Ir7GeSi6 [P4/mmm] by DFT-PBEsol -> volume of the unit cell (Z = 1) 187.6 Å³
Ba4CrO6 [R-3c] by PBE+U -> volume of the unit cell (hexagonal axes) 1160 Å³, number of formula units Z 6
La2PI2 [P-3m1] by optB86b-vdW -> volume of the unit cell 174.1 Å³, number of formula units Z 1, volume per atom 34.81 Å³
RhCu [P-6m2] by DFT-PBEsol -> volume of the unit cell (2 atoms) 25.42 Å³
GeH (germanium monohydride) [P42/mmc] by MACE-MPA-0 (machine-learned potential) -> volume of the unit cell (4 atoms) 48.47 Å³
CaCrF6 [R-3] by BEEF-vdW -> volume of the unit cell (hexagonal axes) 363.3 Å³, number of formula units Z 3
LaIrPtP2 [P4/nmm] by DFT (r2SCAN) -> volume of the unit cell (10 atoms) 175.4 Å³
Ag2Hg [P6/mmm] by PBE+D3(BJ) -> volume of the unit cell 55.61 Å³, number of atoms in the cell 3
Zr3NiGe2 [Pnma] by DFT (r2SCAN) -> volume of the unit cell (24 atoms) 439.4 Å³
Li4Zn4AsP3 [P-43m] by PET-OMat-S (machine-learned potential) -> volume of the unit cell 195.4 Å³, number of atoms in the cell 12
fluorite-type silicon(IV) oxide by PET-OMat-S (machine-learned potential) -> volume of the unit cell (12 atoms) 96.41 Å³, volume per atom 8.034 Å³
Cd2Zn3S5 [C2] by r²SCAN+rVV10 -> volume of the unit cell 428.2 Å³, number of formula units Z 2
MgZr2N3 [C2/c] by DFT (r2SCAN) -> volume of the unit cell 277.9 Å³, number of atoms in the cell 24, volume per atom 11.58 Å³
Fe3CoP4 [Pm] by DFT (r2SCAN) -> volume of the unit cell (8 atoms) 90.24 Å³
TlCuVCl5 [C2/c] by r²SCAN+U+rVV10 -> volume of the unit cell (Z = 4) 760.3 Å³
In3Al2As3Sb2 [Imm2] by DFT (r2SCAN) -> volume of the unit cell 573.1 Å³, number of formula units Z 2